## TaNi2Si2 (I4/mmm), same cell size and shape as HfNi2Si2
MACE-MPA-0 (machine-learned potential) results
remark: without LO-TO splitting
highest phonon wavenumber at q = 0 (without LO–TO splitting): 488 cm^-1

## KHg(CN)2Cl·H2O (Pnma)
r²SCAN+rVV10 results
remark: without LO-TO splitting
highest phonon wavenumber at q = 0 (without LO–TO splitting): 3797 cm^-1

## Ca3SnSe4 (Cmmm)
GGA-PBEsol results
remark: without LO-TO splitting
highest phonon wavenumber at q = 0 (without LO–TO splitting): 233 cm^-1

## SrCaO2 (I4_1/amd)
optB88-vdW results
remark: without LO-TO splitting
highest phonon wavenumber at q = 0 (without LO–TO splitting): 355 cm^-1

## CoAu2AgIn (P3m1)
HSE06 hybrid DFT results
remark: without LO-TO splitting
highest phonon wavenumber at q = 0 (without LO–TO splitting): 190 cm^-1

## Sn3Zn2Te5 (R-3m)
PET-OMat-S (machine-learned potential) results
remark: without LO-TO splitting
highest phonon wavenumber at q = 0 (without LO–TO splitting): 137 cm^-1

## In2Ti2O7 (C2/m)
MACE-MPA-0 (machine-learned potential) results
remark: without LO-TO splitting
highest phonon wavenumber at q = 0 (without LO–TO splitting): 811 cm^-1

## Lu2Rh3Ge (R-3m)
MACE-MPA-0 (machine-learned potential) results
remark: without LO-TO splitting
highest phonon wavenumber at q = 0 (without LO–TO splitting): 259 cm^-1

## Li3Y3HfS8 (R-3m)
r2SCAN meta-GGA results
remark: without LO-TO splitting
highest phonon wavenumber at q = 0 (without LO–TO splitting): 319 cm^-1

## CaAg3Ga2 (Cmmm), +1% isotropic strain within the (001) plane
MACE-MPA-0 (machine-learned potential) results
remark: without LO-TO splitting
highest phonon wavenumber at q = 0 (without LO–TO splitting): 178 cm^-1

## NiTi3V2(PO4)6 (R3)
r²SCAN+U results
remark: without LO-TO splitting
highest phonon wavenumber at q = 0 (without LO–TO splitting): 1270 cm^-1

## Zr2W2C3 (R-3m)
GGA-PBEsol results
remark: without LO-TO splitting
highest phonon wavenumber at q = 0 (without LO–TO splitting): 661 cm^-1